Calculated properties

| crystal | symmetry | theory | result |
|---|---|---|---|
| ditantalum boride (Ta2B) | I4/mcm | r2SCAN | unit cell volume (12 atoms) 163.4 Å³ |
| Sn7Ga6K2Sb4 | F-43m | r²SCAN+rVV10 | unit cell volume (152 atoms) 4823 Å³ |
| TiKF4 | Cmcm | r²SCAN+rVV10 | unit cell volume 369.1 Å³; number of atoms in the cell 24 |
| HgNi | Pm-3m | r2SCAN | unit cell volume 30.10 Å³; number of atoms in the cell 2 |
| Zr2S | Cmcm | PBEsol | unit cell volume (Z = 4) 236.7 Å³ |
| wurtzite magnesium selenide | - | PET-OMat-S (machine-learned potential) | unit cell volume 107.8 Å³; number of atoms in the cell 4; volume per atom 26.95 Å³ |
| Ta2FeO7 | Cm | r2SCAN | unit cell volume (Z = 4) 513.6 Å³ |
| potassium lutetium sulfide (KLuS2) | R-3m | PBE | unit cell volume (hexagonal axes) 301.1 Å³; number of atoms in the cell 12; volume per atom 25.09 Å³ |
| FePb2I6 | Fm-3m | MACE-MPA-0 (machine-learned potential) | unit cell volume (Z = 4) 1290 Å³; volume per atom 35.85 Å³ |
| KIF6 | Pmn21 | r2SCAN | unit cell volume (16 atoms) 301.1 Å³ |
| gamma-CuTi | - | LDA | unit cell volume 53.26 Å³; number of atoms in the cell 4 |
| Mn2CoFe3 | Cmmm | PBEsol | unit cell volume 120.5 Å³; number of atoms in the cell 12; volume per atom 10.04 Å³ |